Computed values

Calculations on tetragonal Ni-Au-Al compound Ni2AuAl2 (P4/mbm, No. 127) with DFT-r2SCAN yield an E_hull of 74 meV per atom, an E_coh of 4.45 eV atom⁻¹, a DOS(E_F) of 0.40 per eV per atom, a bare Sommerfeld coefficient of 4.70 mJ/(mol K²), a ρ of 9.35 g/cm^3 and an energy of formation including the spin-orbit interaction of -0.474 eV atom⁻¹.
Calculations on tetragonal iron carbide (Fe2C) (I4/mcm, No. 140) (at a pressure of 4 GPa) with PBEsol+DMFT yield an electronic specific heat coefficient C_el/T of 33.18 mJ/(mol K²).
With DFT-r2SCAN, we obtain for tetragonal Ti2Co2Ir2ZnIn (P-4m2, No. 115) an E_hull of 18 meV per atom, an E_coh of 5.13 eV atom⁻¹, a DOS(E_F) of 0.30 per eV per atom, a bare Sommerfeld coefficient of 5.60 mJ/(mol K²), a ρ of 11.37 g/cm^3 and an energy of formation including the spin-orbit interaction of -0.508 eV atom⁻¹.
With PBEsol+DMFT, we obtain for rhombohedral calcium nickel tin carbide (Ca2Ni6SnC) (R-3m, No. 166) an electronic specific heat coefficient C_el/T of 17.17 mJ/(mol K²).
Calculations on monoclinic ZrSiN2O (Cc, No. 9) with DFT-r2SCAN yield a lowest zone-center optical phonon frequency (negative if imaginary) of 123.8 cm^-1, an isotropically averaged linear thermal expansion coefficient (TEC) at 300 K of -0.864 ppm/°C, an average Grüneisen parameter at 300 K of -0.185, a constant-pressure heat capacity at 300 K of 81.70 J/(mol K) and a standard entropy at 298.15 K of 76.70 J/(mol K).
Calculations on CeMnSi (P4/nmm) with DFT-r2SCAN yield an E_hull of 0.0 meV per atom, an E_coh of 4.55 eV atom⁻¹, a DOS(E_F) of 0.36 per eV per atom, a bare Sommerfeld coefficient of 2.52 mJ/(mol K²) and a ρ of 5.88 g/cm^3.
In experiments on EuBr2 (P4/n), the heat capacity is 82.4 J/(mol K) (tetragonal, 298.15 K). With r2SCAN+rVV10, we obtain for tetragonal europium bromide (EuBr2) (P4/n, No. 85) a heat capacity C_v at 50 K of 42.9 J/(mol K), a heat capacity C_v at 100 K of 63.6 J/(mol K), a heat capacity C_v at 200 K of 71.7 J/(mol K), a heat capacity C_v at 298 K of 73.5 J/(mol K), a heat capacity C_v at 600 K of 74.4 J/(mol K) and a heat capacity C_v at 1000 K of 74.7 J/(mol K).
With PET-OMAD-S (machine-learned potential), we obtain for trigonal calcium silver telluride (CaAg2Te2) (P-3m1, No. 164) a lowest zone-center optical phonon frequency (negative if imaginary) of 41.91 cm^-1, an isotropically averaged linear thermal expansion coefficient (TEC) at 300 K of 20.78 ppm/°C, an α_⊥c(300 K) of 13.07 ppm/°C, a linear thermal expansion coefficient parallel to the c axis at 300 K of 36.20 ppm/°C, an average Grüneisen parameter at 300 K of 1.927 and a constant-pressure heat capacity at 300 K of 126.40 J/(mol K).
Calculations on monoclinic W-Co-Al compound W4CoAl3 (Cm, No. 8) with PBEsol+DMFT yield an electronic specific heat coefficient C_el/T of 21.848 mJ/(mol K²).
With PBEsol+DMFT, we obtain for trigonal VSn4S8Se2 (P3m1, No. 156) an electronic specific heat coefficient C_el/T of 61.80 mJ/(mol K²).
As measured, Be4B (P4/nmm) has a density of 2.1 g/cm³ (pycnometry). Calculations on tetragonal beryllium boride (Be4B) (P4/nmm, No. 129) with DFT-r2SCAN yield an E_hull of 16 meV per atom, an E_coh of 4.29 eV atom⁻¹, a DOS(E_F) of 0.09 per eV per atom, a bare Sommerfeld coefficient of 1.05 mJ/(mol K²) and a ρ of 1.98 g/cm^3.
Calculations on glassy Zr69W19B7P5 with DFT-r2SCAN (remark: a learned potential made the glass) yield a vibrational entropy S_vib at 300 K of 4.33 k_B per atom and an E_ZPE of 31.0 meV per atom.